## CaMgP2Te5Se (P1)
HSE06+D3 results
unit cell volume: 310.7 Å³
number of formula units Z: 1

## B3 beryllium telluride
DFT (LDA) results
unit cell volume: 171.6 Å³
number of formula units Z: 4
volume per atom: 21.45 Å³

## Ru7Pt (Im-3m)
PET-OMat-S (machine-learned potential) results
unit cell volume (Z = 2): 231.9 Å³

## Ta8Zn (I4/mmm)
DFT-r2SCAN results
unit cell volume: 319.0 Å³
number of formula units Z: 2
volume per atom: 17.72 Å³

## BaFeO6I (P312)
DFT-HSE06 results
remark: not the ground state
unit cell volume: 136.0 Å³
number of atoms in the cell: 9
volume per atom: 15.11 Å³

## nickel cobalt pyrophosphate (NiCoP2O7) (C2)
r2SCAN+U results
unit cell volume: 235.2 Å³
number of formula units Z: 2

## Cs2CdGe3Se8 (P212121)
r2SCAN0 results
unit cell volume: 1844 Å³
number of atoms in the cell: 56
volume per atom: 32.93 Å³

## CdI2-type hafnium diselenide
PBE+D3(BJ) results
unit cell volume: 72.61 Å³
number of atoms in the cell: 3
volume per atom: 24.20 Å³

## MgCdSTe (R3m)
PET-MAD-S 1.6+D3(BJ) (machine-learned potential) results
unit cell volume (hexagonal axes): 681.6 Å³
number of atoms in the cell: 24
volume per atom: 28.40 Å³

## MnPdTe2 (P-3m1)
SevenNet-0 (machine-learned potential) results
unit cell volume (4 atoms): 91.39 Å³

## tantalum pentoxide (Ta2O5) (Pbam)
MACE-MPA-0 (machine-learned potential) results
unit cell volume: 243.2 Å³
number of atoms in the cell: 14

## Tl2POF5 (I4mm)
r2SCAN+rVV10 results
unit cell volume (Z = 2): 289.8 Å³

## body-centered cubic lithium
HISS results
unit cell volume: 42.67 Å³
number of atoms in the cell: 2

## Cu3Co2PtNi2 (Fmmm)
PET-OMat-S (machine-learned potential) results
unit cell volume: 381.6 Å³
number of atoms in the cell: 32
volume per atom: 11.92 Å³

## TiSe3 (P21/m)
vdW-DF-cx results
unit cell volume (Z = 2): 193.5 Å³
volume per atom: 24.19 Å³

## C6H16Cu2N2O12 (P-1)
r2SCAN+rVV10 results
unit cell volume: 332.4 Å³
number of formula units Z: 1

## Pd3InSn (Cmcm)
DFT-r2SCAN results
unit cell volume (20 atoms): 343.2 Å³
volume per atom: 17.16 Å³

## Ge2ZrTiO6 (I4mm)
MACE-MPA-0 (machine-learned potential) results
unit cell volume: 283.4 Å³
number of formula units Z: 2

## Mn2Co5 (C2/m)
DFT-r2SCAN results
remark: doubtful
unit cell volume (14 atoms): 163.2 Å³

## gamma-nickel
optB86b-vdW results
unit cell volume: 42.48 Å³
number of atoms in the cell: 4

## TiNbPd (Pnma)
DFT-r2SCAN results
unit cell volume: 199.6 Å³
number of formula units Z: 4

## Ag2Zn3Al (C2/c)
DFT-r2SCAN results
unit cell volume: 370.1 Å³
number of atoms in the cell: 24

## Ba8Cu3Au3Zn2 (Fmm2)
DFT-PBEsol results
unit cell volume (Z = 4): 2070 Å³

## CsTbZnSe3 (Cmcm)
r2SCAN+rVV10 results
unit cell volume: 712.8 Å³
number of formula units Z: 4